Simulation summary

formula & symmetry & theory & result \\
\hline
NaLaEuF6 & P3 & r2SCAN shifted to the HSE06 gap & refractive index at 589 nm (E ⊥ c) 1.61; refractive index n$_{c}$ at 589 nm 1.59 \\
Ca3Au3In & Pnma & DFT-r2SCAN & plasma energy 3.11 eV; RMS Fermi velocity 4.55 ×10⁵ m/s; resistivity–mean free path product (ρλ) 24.9 ×10⁻¹⁶ Ω m²; lowest plasma frequency ω$_{p}$ 2.08 eV; max. plasma freq. 4.22 eV; electrical resistivity times electron mean free path (ρ·λ) for transport along the best axis 14.0 ×10⁻¹⁶ Ω m² \\